Calculated properties

According to PBE+U, RbCrCl3 in P3121 has a maximum local moment m_max of 3.47 μ_B, a magnetization of 0.35 T and an energetic preference for ferromagnetism over the lowest-lying alternative ordering of 37 meV per magnetic atom. According to GGA-PBEsol, hexagonal lanthanum(III) oxide in P-3m1, #164 (-1% uniaxial strain parallel to [11-20]) has a softest optical mode frequency at q = 0 (negative if unstable) of 103.6 1/cm, an orientation-averaged phonon thermal conductivity at 300 K of 3.796 W m-1 K-1, a lattice thermal conductivity perpendicular to the c axis at 300 K of 3.863 W m-1 K-1, a c-axis component of the lattice thermal conductivity tensor at 300 K of 3.662 W m-1 K-1 and an average lattice thermal conductivity of the isotopically pure crystal at 300 K of 3.797 W m-1 K-1. At the r²SCAN level, CsLiSn2 in Fd-3m shows a cell volume per atom of 38.4 Å³ per atom. At the r²SCAN level, Hf3Ti5Al4 in P-3m1 shows a cell volume per atom of 17.7 Å³ per atom. At the GGA-PBEsol level, NaAgCl2 in P4/mmm, #123 shows a bulk modulus B_0 of 41 GPa. At the r²SCAN level, Be3P2 in P-4m2 shows a shear modulus of 81 GPa and a Young's modulus of 191 GPa. At the r²SCAN level, RbCo3H6 in C2/m shows a ρ_calc of 4.03 g/cm³, an E_coh of 2.98 eV per atom and an electronic density of states at the Fermi level N(E_F) of 0.09 per eV per atom. According to r²SCAN, K3InBiAs in Pmc2_1, #26 has a magnetic moment of 0.00 Bohr magnetons per atom. According to PBE+D3(BJ), a 2D sheet of Cd2AsBr (bilayer, parallel stacking, Cd over Cd) has a bilayer E_bind per unit area of 0.277 J m⁻². At the r²SCAN level, Zr5Si3 in I4/mcm, #140 shows an E_f of -0.84 eV per atom. In the lab, Zr5Si3 (P63/mcm) shows a formation enthalpy of -613 kJ/mol. According to GGA-PBEsol, Ba2SrAl3Si3H3 in R3, #146 has a bulk modulus B_0 of 54 GPa. According to r²SCAN, V3GaN in I4mm has a magnetic moment of 0.00 Bohr magnetons per atom.